First-principles data

crystal, space group, case, method, remark, result, expt.
AgCu2O4, Imma, ε_biax = -1% in the (010) plane, DFT-PBEsol, -, reflectance (589 nm) 40.01 %; RI at 589 nm 2.623; extinction coefficient at 589 nm 2.089; RI at 193 nm 1.549; extinction coefficient at 193 nm 1.365, -
Ta2Pd, I4/mcm, -, DFT-PBEsol, -, reflectance (589 nm) 60.56 %; RI at 589 nm 3.137; RI at 193 nm 1.710; extinction coefficient at 193 nm 2.118, -
NbCu3, Fm-3m, -, DFT-r2SCAN, -, reflectance (589 nm) 55.50 %; RI at 589 nm 2.943; extinction coefficient at 589 nm 3.302; RI at 193 nm 1.714; extinction coefficient at 193 nm 2.248, -
TaNbZn4Tl2, P4/mmm, superlattice period 1 + 1, DFT-r2SCAN, "doubtful: the k-mesh, or the interpolation on it, may be too coarse", reflectance (589 nm) 48.54 %; extinction coefficient at 589 nm 2.356, -
Ta3Co5, Cmmm, -, v2-sregTM, -, reflectance (589 nm) 58.14 %; RI at 589 nm 4.470; extinction coefficient at 589 nm 3.576; RI at 193 nm 1.124; extinction coefficient at 193 nm 2.737, -
V3Nb3Ge2Si, P-62m, -, DFT-PBEsol, -, reflectance (589 nm) 54.36 %; RI at 589 nm 3.445; extinction coefficient at 589 nm 3.230; RI at 193 nm 1.767; extinction coefficient at 193 nm 2.214, -
TiIr, Pm-3m, at 12 GPa, r2SCAN+rVV10, -, reflectance (589 nm) 41.30 %; RI at 589 nm 3.448; extinction coefficient at 589 nm 1.927; RI at 193 nm 1.109; extinction coefficient at 193 nm 2.954, -
ScPd2Pb, Fm-3m, -, DFT-PBEsol, -, reflectance (589 nm) 43.22 %; RI at 589 nm 2.163; extinction coefficient at 589 nm 2.288; RI at 193 nm 1.271; extinction coefficient at 193 nm 2.386, -
Au6ZnGa, Fmmm, -, DFT-PBEsol, -, reflectance (589 nm) 73.53 %; extinction coefficient at 589 nm 3.543; extinction coefficient at 193 nm 1.637, -
CuAlSe2, R3m, -, DFT-PBEsol, -, reflectance (589 nm) 27.33 %; RI at 589 nm 3.072; extinction coefficient at 589 nm 0.572; RI at 193 nm 1.930; extinction coefficient at 193 nm 2.273, "CuAlSe2 (chalcopyrite, I-42d): refractive index = 2.6"